Calculated properties

Formula	Symmetry	Theory	Remark	Result
Li3N	P63/m	r2SCAN	-	unit cell volume 82.40 Å³; number of atoms in the cell 8
Fe(C$_3$H$_6$O)$_2$(SCN)$_2$	P$\bar{1}$	r²SCAN+rVV10	-	unit cell volume 296.5 Å³; number of atoms in the cell 27
Mg$_2$WPt$_9$	P4/mmm	r2SCAN	-	unit cell volume (Z = 1) 182.3 Å³
SnBr2F2	I4/mmm	r²SCAN+rVV10	-	unit cell volume 257.1 Å³; number of atoms in the cell 10
TiAl	P2$_1$/m	rev-vdW-DF2	-	unit cell volume 63.92 Å³; number of formula units Z 2; volume per atom 15.98 Å³
LaY$_2$LuO$_6$	P3m1	AM05	-	unit cell volume (Z = 1) 138.1 Å³; volume per atom 13.81 Å³
KLiBe$_2$P$_2$	P$\bar{3}$m1	PET-OMAD-S+D3(BJ) (machine-learned potential)	-	unit cell volume 94.30 Å³; number of formula units Z 1; volume per atom 15.72 Å³
Ge4C	C2/m	PET-OMAD-S (machine-learned potential)	-	unit cell volume 356.8 Å³; number of atoms in the cell 20; volume per atom 17.84 Å³
CaPd$_6$Bi	Pmma	r2SCAN	-	unit cell volume 274.1 Å³; number of atoms in the cell 16; volume per atom 17.13 Å³
AuCuCoSn	P3m1	vdW-DF-C09	-	unit cell volume 66.56 Å³; number of formula units Z 1; volume per atom 16.64 Å³
Cs2TlBr3	Immm	r2SCAN	-	unit cell volume (12 atoms) 536.8 Å³
L10 NiZn	P4/mmm	PBE	-	unit cell volume (2 atoms) 24.09 Å³
Ca$_4$AlAs	P4/mmm	r2SCAN	-	unit cell volume (Z = 1) 193.0 Å³
L21 TiCo$_2$Sn	-	PET-OMat-S (machine-learned potential)	-	unit cell volume (Z = 4) 225.3 Å³
SrZnGa$_2$S$_5$	P1	r2SCAN	-	unit cell volume 834.1 Å³; number of atoms in the cell 36; volume per atom 23.17 Å³
V$_2$NiPt$_2$Pd	Pmm2	SevenNet-0 (machine-learned potential)	doubtful: it relaxed to a cell whose proportions differ from the given one's by over 8%	unit cell volume 82.63 Å³; number of formula units Z 1
HfS	P6$_3$/mmc	PBEsol	-	unit cell volume (4 atoms) 65.91 Å³
Si3PH6	I213	r2SCAN	-	unit cell volume 3606 Å³; number of atoms in the cell 80
TaW$_3$	Pm$\bar{3}$m	r2SCAN	-	unit cell volume (Z = 1) 67.32 Å³
cubic Laves phase YbAl$_2$	-	r²SCANh	-	unit cell volume (24 atoms) 487.9 Å³
Li$_3$Ho$_5$S$_8$	I4/mmm	r2SCAN	-	unit cell volume 640.0 Å³; number of formula units Z 2
ZnTe	R3m	r2SCAN	-	unit cell volume (hexagonal axes, Z = 15) 857.0 Å³
Sn$_5$Ge$_7$	C2	PBEsol	-	unit cell volume 581.3 Å³; number of atoms in the cell 24
V$_3$CP	Cmcm	r2SCAN	-	unit cell volume (Z = 4) 223.8 Å³